Crystal & Space group & Functional & Result \\
\hline
Li$_{2}$MnF$_{6}$ (lithium hexafluoromanganate(IV)) & P4$_{2}$/mnm & MACE-MPA-0 (machine-learned potential) & volume of the unit cell (Z = 2) 196.8 Å³ \\
ordered Sn$_{0.25}$Ge$_{0.25}$Si$_{0.5}$O$_{2}$ & Immm & rigid-ion Morse (force field) & volume of the unit cell (24 atoms) 227.5 Å³ \\
Mn-Fe-Pt-Al compound Mn$_{3}$FePt$_{2}$Al$_{6}$ & I4mm & PET-OMat-S (machine-learned potential) & volume of the conventional unit cell (24 atoms) 314.2 Å³ \\
Ti$_{3}$Nb$_{3}$W$_{2}$O$_{16}$ (titanium niobium tungsten oxide) & C2 & optB86b-vdW & volume of the unit cell (48 atoms) 539.0 Å³ \\
ordered Cd$_{0.875}$Hg$_{0.125}$Se & P3m1 & PBE & unit cell volume (16 atoms) 483.0 Å³; volume per atom 30.19 Å³ \\
PtNi2CuTi4 & P4mm & HSE06 & unit cell volume (8 atoms) 112.7 Å³ \\
CsCl-type MgAu & - & PBEsol & volume of the unit cell 34.54 Å³; number of formula units Z 1 \\
Al$_{2}$Te$_{2}$S & P$\bar{3}$m1 & r²SCAN+rVV10 & unit-cell volume 149.7 Å³; number of formula units Z 1 \\
K-Cu-Au compound KCu$_{2}$Au$_{3}$ & P6/mmm & r2SCAN & unit-cell volume 114.6 Å³; number of formula units Z 1; volume per atom 19.10 Å³ \\
SnSiO$_{4}$ & I$\bar{4}$ & PBEsol & cell volume 213.1 Å³; number of formula units Z 2 \\
Tb-Mn compound TbMn$_{2}$ & Cmcm & r2SCAN & conventional cell volume (24 atoms) 471.6 Å³; volume per atom 19.65 Å³ \\
V-Ni-Ga compound V$_{6}$Ni$_{7}$Ga$_{16}$ & Fm$\bar{3}$m & PBE & unit cell volume (116 atoms) 1646 Å³; volume per atom 14.19 Å³ \\
U-Au compound UAu$_{2}$ & Cmmm & LDA & volume of the conventional unit cell (Z = 2) 113.9 Å³ \\
Mg-Cu-In compound MgCu$_{4}$In & F$\bar{4}$3m & PET-OMAD-S (machine-learned potential) & cell volume V 337.2 Å³; number of atoms in the cell 24 \\
Zr$_{4}$NbC$_{3}$N$_{2}$ & R$\bar{3}$m & PBEsol & unit cell volume (hexagonal axes, 30 atoms) 360.5 Å³ \\
YTiGe (yttrium titanium germanide) & P4/nmm & PBEsol & conventional cell volume 122.1 Å³; number of formula units Z 2 \\
Nb-Co compound NbCo & Pnma & r2SCAN & unit cell volume (Z = 4) 113.2 Å³ \\
Ag5Au4Zn2 & P-1 & r2SCAN & unit cell volume 184.6 Å³; number of atoms in the cell 11 \\
TaTiGe (tantalum titanium germanide) & I4/mmm & r2SCAN & cell volume V 193.9 Å³; number of formula units Z 4; volume per atom 16.16 Å³ \\
In$_{3}$NPSb & P3m1 & PBEsol & conventional cell volume (6 atoms) 146.7 Å³ \\
CsPt$_{2}$S$_{3}$ (cesium platinum sulfide) & R$\bar{3}$m & r²SCAN+rVV10 & unit-cell volume (hexagonal axes, 36 atoms) 908.3 Å³; volume per atom 25.23 Å³ \\
Y4Se7S & P1 & r2SCAN & unit cell volume 274.4 Å³; number of formula units Z 1 \\
LiCaAlF6 & P312 & PBEsol & cell volume 104.3 Å³; number of formula units Z 1 \\
Ti4CN2 & I4/mmm & PET-MAD-S 1.6 (machine-learned potential) & cell volume V (14 atoms) 153.9 Å³ \\